Simulation summary

With rMS-RPBEl, we obtain for LaCuAl2Ga (I4mm, #107) a near-Fermi-level density of states (DOS, window half-width ≈ 0.2 eV) of 0.279 states/eV per atom.
With HSE12s, we obtain for MgYIr2Ga2 (P-3m1) a near-Fermi-level density of states (DOS, window half-width ≈ 0.2 eV) of 0.163 states/eV per atom.
Calculations on CsMoSeO6 (P312) with DFT (LDA) yield a near-Fermi-level density of states (DOS, window half-width ≈ 0.2 eV) of 0.196 states/eV per atom.
Calculations on SnGe5C2 (R3m, #160) (biaxial ε∥ = -0.75%, (0001) plane) with DFT-PBEsol yield a near-Fermi-level density of states (DOS, window half-width ≈ 0.2 eV) of 0.120 states/eV per atom, a strain energy Es of 1.163 meV per atom and a mean in-plane normal stress in the tension-positive convention of -1.350 GPa.